DFT results

DFT (r2SCAN) run on Nb₅Cr (Cmmm, orthorhombic) (remark: without LO-TO splitting) finished: highest phonon wavenumber at q = 0 (without LO–TO splitting) = 245 cm^-1
DFT (r2SCAN) run on MoMn₂Al (P4/mmm, tetragonal) (remark: doubtful) finished: volume = 14.6 Å³ per atom
r2SCAN with HSE06 band edges run on CuMgVO₄ (Cmcm, orthorhombic), zinc incorporated on the copper sublattice (remark: further charges may be stable) finished: no-phonon line energy for hole trapping by the defect in charge state 0 = 1.63 eV, relaxation energy E_rel (hole capture, initial charge 0) = 0.56 eV, mean phonon energy E_ph for capture of a hole by the 0 charge state = 62 meV, lower bound on the electron–phonon coupling strength (Huang–Rhys S) for hole capture at defect charge 0 = 9.0, classical barrier height E_b for nonradiative h⁺ capture at q = 0 = 0.52 eV, peak emission energy E_em for hole capture at charge 0 (if radiative) = 1.07 eV
r2SCAN+rVV10 run on ThTe(111) (Pm3̄m) grown on NiCl₂(0001) (R3̄m) finished: closest atomic contact across the interface = 2.80 Å, interface dipole = -1.84 eV
PET-OMAD-S (machine-learned potential) run on Sn3Se2I2 (C2/m) (remark: doubtful: it relaxed to a cell whose proportions differ from the given one's by over 8%) finished: formation energy from the elements = -0.52 eV atom⁻¹
DFT (r2SCAN) run on GaThSbO6 (P312) finished: compression modulus = 182 GPa
DFT (PBEsol) run on Na2ZnO2 (Ibam) finished: average electron effective mass = 0.29 mₑ
hybrid DFT (HSE06) run on C10H10Br2Cl4CuN2 (C2/c) finished: calculated band gap = 2.99 eV
DFT (r2SCAN) run on ZrNiRhAu (Pmmm, orthorhombic) finished: electric field gradient (EFG) V_zz at zirconium nuclei = -0.91 ×10²¹ V/m², asymmetry parameter of the electric field gradient at Zr = 0.78, absolute value of eQV_zz/h at the zirconium nucleus = 3.87 MHz, maximum zirconium nuclear quadrupole resonance (NQR) frequency = 1.06 MHz, electric field gradient (EFG) V_zz at nickel nuclei = -2.75 ×10²¹ V/m², asymmetry parameter of the electric field gradient at Ni = 0.56
DFT (r2SCAN) run on ordered NaGa₀.₅Al₀.₅Se₂ (100) surface (I4̄2m, tetragonal) finished: surface formation energy = 0.20 J/m2
hybrid DFT (HSE06) run on Ca₂TiTaO₆ (C2/m, monoclinic) finished: largest magnitude of the magnetisation integrated over one Ti-centred atomic sphere = 0.66 Bohr magnetons
r2SCAN+U run on MnCrOF₂ (Ibca, orthorhombic) finished: formation energy from the elements = -2.42 eV atom⁻¹